Simulation summary

Au3Al2 in I4/mmm, tetragonal by DFT (PBEsol) → unit cell volume (10 atoms) 162.5 Å³
Ta2O5 in Pmm2 by DFT-LDA → unit-cell volume 170.1 Å³, number of atoms in the cell 14, volume per atom 12.15 Å³
TiCo5 in F-43m, cubic by r2SCAN meta-GGA (remark: doubtful) → unit cell volume (Z = 4) 283.3 Å³
Pb4Cd2Se5Te in P-3m1, trigonal by B3LYP → unit cell volume 356.0 Å³, number of formula units Z 1
CaZnMn4Se8 in F-43m, cubic by MACE-MPA-0 (machine-learned potential) (remark: not the ground state) → unit cell volume 1327 Å³, number of atoms in the cell 56, volume per atom 23.70 Å³
Ti3Ag in Pm-3m, cubic by r2SCAN meta-GGA → cell volume V (Z = 1) 67.84 Å³
CsAu3S2 in Cmcm, orthorhombic by r²SCAN+rVV10 → conventional cell volume (24 atoms) 765.1 Å³
InGa3Al2P2As4 in P1, triclinic by GFN1-xTB (tight binding) → unit cell volume 275.8 Å³, number of formula units Z 1